Computed values

crystal	symmetry	method	remark	result
Ba2RuH6	Fm-3m	r2SCAN	-	volume of the unit cell (Z = 4) 518.0 Å³
H2PbRu2As2O10	C2/m	PET-OMat-S (machine-learned potential)	not the ground state	volume of the unit cell (Z = 2) 415.4 Å³
silicon dioxide	Ama2, No. 40	rigid-ion Morse (force field)	doubtful	volume of the unit cell 408.3 Å³; number of atoms in the cell 24
Hg2MgZnSe4	Ama2	r2SCAN	-	volume of the unit cell 860.2 Å³; number of atoms in the cell 32